{"compound": "Ba6TeSe2S3", "space_group": "#12", "method": "r2SCAN + spin-orbit coupling", "relaxation-time-normalized electrical conductivity of the undoped crystal at 900 K [×10¹⁸ per Ω m s]": 4.4e-05}
{"compound": "Ag2MgSiSe4", "space_group": "#121", "method": "r2SCAN + spin-orbit coupling", "relaxation-time-normalized electrical conductivity of the undoped crystal at 900 K [×10¹⁸ per Ω m s]": 0.0036}
{"compound": "Pd3S", "space_group": "Cmcm", "method": "r2SCAN + spin-orbit coupling", "remark": "The undoped crystal's own electrons and holes change the coefficient by 10 μV/K or more up to 10²¹ per cm³ at 300 K, up to 10²¹ at 600 K and up to 10²¹ at 900 K, and the second set's often at heavier doping and lower temperature too. Those values, of which some even have their sign reversed, hang on the overlap, and on giving electrons and holes the same relaxation time. r2SCAN can close a real gap. HSE06 gives these bands no gap", "relaxation-time-normalized electrical conductivity of the undoped crystal at 300 K [×10¹⁸ per Ω m s]": 140, "relaxation-time-normalized electrical conductivity of the undoped crystal at 600 K [×10¹⁸ per Ω m s]": 150, "relaxation-time-normalized electrical conductivity of the undoped crystal at 900 K [×10¹⁸ per Ω m s]": 160}
{"compound": "AgScP2Se6", "space_group": "#163", "method": "r2SCAN + spin-orbit coupling", "σa/τ (undoped, 900 K) [×10¹⁸ per Ω m s]": 0.00042, "undoped conductivity σ along lattice vector c divided by scattering time τ at 900 K [×10¹⁸ per Ω m s]": 0.00021}
{"compound": "NaCl-type CaTe", "method": "r2SCAN + spin-orbit coupling", "relaxation-time-normalized electrical conductivity of the undoped crystal at 900 K [×10¹⁸ per Ω m s]": 0.00033}